Calculated properties

- SrPtN (#123): r2SCAN meta-GGA imaginary part of the interband dielectric function at 3 eV 4.4, imaginary part of the interband dielectric function at 5 eV 4.3
- AuCu3-type TmTl3: r2SCAN meta-GGA imaginary part of the interband dielectric function at 3 eV 9.3, imaginary part of the interband dielectric function at 5 eV 5.2
- ZrCuSiP (P4/nmm): r2SCAN meta-GGA imaginary part of the interband dielectric function at 3 eV 15, imaginary part of the interband dielectric function at 5 eV 14
- Y3Mg9Ag2 (#71): r2SCAN meta-GGA imaginary part of the interband dielectric function at 3 eV 8.8, imaginary part of the interband dielectric function at 5 eV 3.6
- FeAl (Imma): r2SCAN meta-GGA imaginary part of the interband dielectric function at 3 eV 13, imaginary part of the interband dielectric function at 5 eV 13
- Pd2PtSn (#123): r2SCAN meta-GGA imaginary part of the interband dielectric function at 0.5 eV 33, imaginary part of the interband dielectric function at 0.75 eV 33, imaginary part of the interband dielectric function at 1 eV 35, imaginary part of the interband dielectric function at 1.25 eV 47, imaginary part of the interband dielectric function at 1.5 eV 57, imaginary part of the interband dielectric function at 2 eV 36
- BaAg2Ga6 (#71): r2SCAN meta-GGA imaginary part of the interband dielectric function at 0.5 eV 31, imaginary part of the interband dielectric function at 0.75 eV 27, imaginary part of the interband dielectric function at 1 eV 26, imaginary part of the interband dielectric function at 1.25 eV 25, imaginary part of the interband dielectric function at 1.5 eV 27, imaginary part of the interband dielectric function at 2 eV 30
- Ti2MoPt (#123): r2SCAN meta-GGA imaginary part of the interband dielectric function at 0.5 eV 51, imaginary part of the interband dielectric function at 0.75 eV 37, imaginary part of the interband dielectric function at 1 eV 30, imaginary part of the interband dielectric function at 1.25 eV 34, imaginary part of the interband dielectric function at 1.5 eV 39, imaginary part of the interband dielectric function at 2 eV 36
- RhGeSe4 (#12): r²SCAN+rVV10 imaginary part of the interband dielectric function at 3 eV 18, imaginary part of the interband dielectric function at 5 eV 7.9
- Ba3YMg4 (#123): r2SCAN meta-GGA imaginary part of the interband dielectric function at 0.5 eV 64, imaginary part of the interband dielectric function at 0.75 eV 44, imaginary part of the interband dielectric function at 1 eV 22, imaginary part of the interband dielectric function at 1.25 eV 14, imaginary part of the interband dielectric function at 1.5 eV 12, imaginary part of the interband dielectric function at 2 eV 11
- Ta2W3Mo (Cmmm): r2SCAN meta-GGA imaginary part of the interband dielectric function at 3 eV 19, imaginary part of the interband dielectric function at 5 eV 22
- SrGa2Ge (#62): r2SCAN meta-GGA imaginary part of the interband dielectric function at 0.5 eV 52, imaginary part of the interband dielectric function at 0.75 eV 43, imaginary part of the interband dielectric function at 1 eV 27, imaginary part of the interband dielectric function at 1.25 eV 26, imaginary part of the interband dielectric function at 1.5 eV 30, imaginary part of the interband dielectric function at 2 eV 25
- WMoNiRu (#47): r2SCAN meta-GGA imaginary part of the interband dielectric function at 0.5 eV 85, imaginary part of the interband dielectric function at 0.75 eV 67, imaginary part of the interband dielectric function at 1 eV 55, imaginary part of the interband dielectric function at 1.25 eV 49, imaginary part of the interband dielectric function at 1.5 eV 39, imaginary part of the interband dielectric function at 2 eV 35
- BaAg2Bi2O6 (#12): r2SCAN meta-GGA imaginary part of the interband dielectric function at 3 eV 0.91, imaginary part of the interband dielectric function at 5 eV 5.1
- Nb4InC2N (P-6m2): r2SCAN meta-GGA imaginary part of the interband dielectric function at 0.5 eV 52, imaginary part of the interband dielectric function at 0.75 eV 46, imaginary part of the interband dielectric function at 1 eV 22, imaginary part of the interband dielectric function at 1.25 eV 20, imaginary part of the interband dielectric function at 1.5 eV 20, imaginary part of the interband dielectric function at 2 eV 21
- AgAu5Ga2 (#71): r2SCAN meta-GGA imaginary part of the interband dielectric function at 3 eV 7.8, imaginary part of the interband dielectric function at 5 eV 5.0
- YNi4Au3O12 (#204): r²SCAN+U imaginary part of the interband dielectric function at 3 eV 4.5, imaginary part of the interband dielectric function at 5 eV 6.6
- LaPd2Al8 (C2/m): r2SCAN meta-GGA imaginary part of the interband dielectric function at 3 eV 18, imaginary part of the interband dielectric function at 5 eV 7.0
- NaCaNi (#164): r2SCAN meta-GGA imaginary part of the interband dielectric function at 3 eV 5.3, imaginary part of the interband dielectric function at 5 eV 1.6
- Hf3Ni (#223): r2SCAN meta-GGA imaginary part of the interband dielectric function at 0.5 eV 70, imaginary part of the interband dielectric function at 0.75 eV 63, imaginary part of the interband dielectric function at 1 eV 37, imaginary part of the interband dielectric function at 1.25 eV 30, imaginary part of the interband dielectric function at 1.5 eV 28, imaginary part of the interband dielectric function at 2 eV 30
- Ni2IrZn8 (#12): r2SCAN meta-GGA imaginary part of the interband dielectric function at 0.5 eV 75, imaginary part of the interband dielectric function at 0.75 eV 48, imaginary part of the interband dielectric function at 1 eV 46, imaginary part of the interband dielectric function at 1.25 eV 28, imaginary part of the interband dielectric function at 1.5 eV 21, imaginary part of the interband dielectric function at 2 eV 16
- Mg2Ni3Ge (#194): r2SCAN meta-GGA imaginary part of the interband dielectric function at 3 eV 11, imaginary part of the interband dielectric function at 5 eV 7.1
- Y2InSn (#11): r2SCAN meta-GGA imaginary part of the interband dielectric function at 3 eV 12, imaginary part of the interband dielectric function at 5 eV 11
- Ti5InGa4 (P4/mmm): r2SCAN meta-GGA imaginary part of the interband dielectric function at 3 eV 13, imaginary part of the interband dielectric function at 5 eV 14